crystal  symmetry  case  theory  remark  result
La<sub>2</sub>Si<sub>4</sub>CN<sub>6</sub>  Pnma  positive charge carriers (holes)  r2SCAN+SOC  -  thermopower at 600 K for a doping level of 1e+18 cm⁻³ 664 μV K⁻¹; thermopower at 600 K for a doping level of 1e+19 cm⁻³ 466 μV K⁻¹; thermopower at 600 K for a doping level of 1e+20 cm⁻³ 272 μV K⁻¹; thermopower at 600 K for a doping level of 1e+21 cm⁻³ 104 μV K⁻¹
Ca<sub>2</sub>Ba<sub>2</sub>P<sub>2</sub>S  I4/mmm  conduction electrons  HSE06+SOC  -  thermopower at 600 K for a doping level of 1e+18 cm⁻³ -482 μV K⁻¹; thermopower at 600 K for a doping level of 1e+19 cm⁻³ -288 μV K⁻¹; thermopower at 600 K for a doping level of 1e+20 cm⁻³ -122 μV K⁻¹
In7GeIrO8  F-43m  electrons  HSE06+SOC  -  thermopower at 600 K for a doping level of 1e+18 cm⁻³ -353 μV K⁻¹; thermopower at 600 K for a doping level of 1e+19 cm⁻³ -170 μV K⁻¹; thermopower at 600 K for a doping level of 1e+20 cm⁻³ -54 μV K⁻¹
ZrCu<sub>2</sub>TeSe<sub>2</sub>  C2/m  conduction electrons  HSE06+SOC  -  thermopower at 600 K for a doping level of 1e+18 cm⁻³ -484 μV K⁻¹; thermopower at 600 K for a doping level of 1e+19 cm⁻³ -373 μV K⁻¹; thermopower at 600 K for a doping level of 1e+20 cm⁻³ -188 μV K⁻¹; thermopower at 600 K for a doping level of 1e+21 cm⁻³ -35 μV K⁻¹
Sr4CaF10  I4/m  electrons  HSE06+SOC  -  thermopower at 600 K for a doping level of 1e+18 cm⁻³ -501 μV K⁻¹; thermopower at 600 K for a doping level of 1e+19 cm⁻³ -305 μV K⁻¹; thermopower at 600 K for a doping level of 1e+20 cm⁻³ -129 μV K⁻¹
SnHgAg<sub>2</sub>S<sub>4</sub>  I-42m  positive charge carriers (holes)  HSE06+SOC  -  thermopower at 600 K for a doping level of 1e+18 cm⁻³ 660 μV K⁻¹; thermopower at 600 K for a doping level of 1e+19 cm⁻³ 463 μV K⁻¹; thermopower at 600 K for a doping level of 1e+20 cm⁻³ 273 μV K⁻¹; thermopower at 600 K for a doping level of 1e+21 cm⁻³ 126 μV K⁻¹
eta-Ta<sub>2</sub>N<sub>3</sub>  -  positive charge carriers (holes)  r2SCAN+SOC  The undoped crystal's own electrons and holes change the coefficient by 10 μV/K or more up to 10²¹ per cm³ at 300 K, up to 10²¹ at 600 K and up to 10²¹ at 900 K, and the second set's often at heavier doping and lower temperature too. Those values hang on the overlap, and on giving electrons and holes the same relaxation time. r2SCAN can close a real gap. HSE06 gives these bands no gap  thermopower at 600 K for a doping level of 1e+18 cm⁻³ 11 μV K⁻¹; thermopower at 600 K for a doping level of 1e+19 cm⁻³ 11 μV K⁻¹; thermopower at 600 K for a doping level of 1e+20 cm⁻³ 11 μV K⁻¹; thermopower at 600 K for a doping level of 1e+21 cm⁻³ 9 μV K⁻¹
TaSr<sub>3</sub>NaO<sub>6</sub>  R-3c  conduction electrons  r2SCAN+SOC  -  thermopower at 600 K for a doping level of 1e+18 cm⁻³ -714 μV K⁻¹; thermopower at 600 K for a doping level of 1e+19 cm⁻³ -516 μV K⁻¹; thermopower at 600 K for a doping level of 1e+20 cm⁻³ -318 μV K⁻¹; thermopower at 600 K for a doping level of 1e+21 cm⁻³ -128 μV K⁻¹
ordered BeTe<sub>0.75</sub>Se<sub>0.25</sub>  P-4m2  positive charge carriers (holes)  r2SCAN+SOC  -  thermopower at 600 K for a doping level of 1e+18 cm⁻³ 525 μV K⁻¹; thermopower at 600 K for a doping level of 1e+19 cm⁻³ 333 μV K⁻¹; thermopower at 600 K for a doping level of 1e+20 cm⁻³ 168 μV K⁻¹; thermopower at 600 K for a doping level of 1e+21 cm⁻³ 50 μV K⁻¹
ScAuSrTe<sub>3</sub>  P2<sub>1</sub>/m  conduction electrons  HSE06+SOC  -  thermopower at 600 K for a doping level of 1e+18 cm⁻³ -485 μV K⁻¹; thermopower at 600 K for a doping level of 1e+19 cm⁻³ -303 μV K⁻¹; thermopower at 600 K for a doping level of 1e+20 cm⁻³ -130 μV K⁻¹
ZrTeO<sub>5</sub>  C2/c  positive charge carriers (holes)  HSE06+SOC  -  thermopower at 600 K for a doping level of 1e+18 cm⁻³ 688 μV K⁻¹; thermopower at 600 K for a doping level of 1e+19 cm⁻³ 490 μV K⁻¹; thermopower at 600 K for a doping level of 1e+20 cm⁻³ 295 μV K⁻¹; thermopower at 600 K for a doping level of 1e+21 cm⁻³ 129 μV K⁻¹
Zn<sub>3</sub>Te<sub>2</sub>Se  Cc  conduction electrons  HSE06+SOC  -  thermopower at 600 K for a doping level of 1e+18 cm⁻³ -319 μV K⁻¹; thermopower at 600 K for a doping level of 1e+19 cm⁻³ -143 μV K⁻¹; thermopower at 600 K for a doping level of 1e+20 cm⁻³ -55 μV K⁻¹
olivine-type MgLiAsO<sub>4</sub>  -  conduction electrons  r2SCAN+SOC  -  thermopower at 600 K for a doping level of 1e+18 cm⁻³ -496 μV K⁻¹; thermopower at 600 K for a doping level of 1e+19 cm⁻³ -300 μV K⁻¹; thermopower at 600 K for a doping level of 1e+20 cm⁻³ -128 μV K⁻¹
SnTiBa<sub>2</sub>O<sub>6</sub>  Fm-3m  positive charge carriers (holes)  r2SCAN+SOC  -  thermopower at 600 K for a doping level of 1e+18 cm⁻³ 809 μV K⁻¹; thermopower at 600 K for a doping level of 1e+19 cm⁻³ 610 μV K⁻¹; thermopower at 600 K for a doping level of 1e+20 cm⁻³ 412 μV K⁻¹; thermopower at 600 K for a doping level of 1e+21 cm⁻³ 215 μV K⁻¹